Compound & Space group & Case & Method & Result \\
\hline
HfZr$_{5}$Rh$_{4}$Cu$_{2}$ & I4mm & - & HISS & calculated band gap E$_{g}$ 0.00 eV \\
ε-FeO(OH) & - & absolute temperature 300 K & r2SCAN+U & frequency ω at which the normalized cumulative κ$_{L}$ of 100 nm grains reaches 50% 135 cm-1; frequency ω at which the normalized cumulative κ$_{L}$ of 100 nm grains reaches 90% 288 cm-1 \\